First-principles data

We ran DFT-r2SCAN on BC3V6 (space group P2_1/m) and found that its mean Bader charge (V) is 1.17 e, its mean Bader charge (B) is -1.55 e and its mean Bader charge (C) is -1.82 e.

When AlH6NaSr (space group F-43m) is calculated with DFT-r2SCAN, the mean Bader charge (Na) is 0.88 e, the mean Bader charge (Sr) is 1.51 e, the mean Bader charge (Al) is 2.35 e and the mean Bader charge (H) is -0.79 e.

We ran DFT-r2SCAN on La3Rh2 (space group R-3c) and found that its mean Bader charge (La) is 1.14 e and its mean Bader charge (Rh) is -1.71 e.